First-principles data

Eu3CmV4O16 in C222, No. 21; HSE06 hybrid DFT; calculated energy band gap 3.08 eV
Ti3MoN5 in Cmc21, No. 36; r2SCAN meta-GGA; V/N 10.2 Å³/atom
CuPd(110) on YTaO4(010) (M′-fergusonite structure); r2SCAN+rVV10 (remark: this method failed a lab check: a work of adhesion's change between two substrates); work of separation 0.810 J m-2; work of adhesion (capped at twice the metal surface energy) 0.815 J m-2; contact angle θ 126 °
Pb3SSe2 in P-3m1, (11-20) surface, 6.4 Å film; r2SCAN meta-GGA; specific surface energy 0.60 J m-2
NaYSnCl6 in P-31c, No. 163; r2SCAN+rVV10; d_NN(Y–Cl) 2.64 angstrom; d_NN(Na–Cl) 2.75 angstrom; d_NN(Sn–Cl) 2.84 angstrom
BaRuRhGe2 in I-4m2, No. 119; r2SCAN meta-GGA; lightness (L*) 72; CIELAB a* (+ red, − green) -1; color parameter b* 2; colour coordinate C* (CIELAB) 2
Mn3Mo in Immm, No. 71, (001) biaxial strain, ε = -2.4%; r2SCAN meta-GGA (remark: doubtful; without LO-TO splitting); highest-frequency Γ mode without LO–TO splitting 295 cm^-1
GaAl3Ge2SbAs3 in R3m, No. 160; r2SCAN meta-GGA; density 4.41 g/cc; energy relative to the most stable decomposition products 89 meV/atom; cohesive energy 3.59 eV atom⁻¹
Cu(NH3)2Br in C2/c, No. 15, CB electrons; HSE06 + spin-orbit coupling; Seebeck coefficient at 900 K and a carrier concentration of 1e+18 cm⁻³ -547 μV/K; Seebeck coefficient at 900 K and a carrier concentration of 1e+19 cm⁻³ -350 μV/K; Seebeck coefficient at 900 K and a carrier concentration of 1e+20 cm⁻³ -166 μV/K
NaMgFeF6 in P321, No. 150; r2SCAN+U; V_zz(Na) -0.25 ×10²¹ V/m²; electric field gradient asymmetry η at the sodium nucleus 0.20; magnitude of e²qQ/h at the Na site 0.618 MHz; maximum sodium nuclear quadrupole resonance (NQR) frequency 0.311 MHz; V_zz(Mg) -0.28 ×10²¹ V/m²; electric field gradient asymmetry η at the magnesium nucleus 0.12
Mg6HgO7 in Immm, No. 71; PET-OMAD-S (machine-learned potential); V/N 10.2 Å³/atom
Eu2YbNbO6 in P21/c; r2SCAN meta-GGA; magnetic moment 1.30 μB/atom
Fm-3m Al(110) on I4/mmm Bi2O2Se(103); r2SCAN+rVV10 (remark: this method failed a lab check: work of separation); work of separation 1.26 J m-2
beta-copper pyrophosphate; r2SCAN meta-GGA; E_hull 0.0 meV/atom; cohesive energy 4.94 eV atom⁻¹; density 4.12 g/cc [observed: Cu2P2O7 (C2/c): density = 4.15 g/cm³]
KTl3Pu2Se6 in C2/m, No. 12; r2SCAN+rVV10; electron occupation of the 3p subshell per potassium atom 6.0; centroid of the occupied K 3p PDOS (E_VBM = 0) -13.41 eV; electron occupation of the 6s subshell per thallium atom 1.9; centroid of the occupied Tl 6s PDOS (E_VBM = 0) -4.55 eV; electron occupation of the 6p subshell per thallium atom 1.0; electron occupation of the 6d subshell per plutonium atom 2.3
Pt5Cu2In in Pbam, No. 55; r2SCAN meta-GGA; electron occupation of the 5p subshell per indium atom 2.3; band center ε_5p − E_F of occupied In states -4.50 eV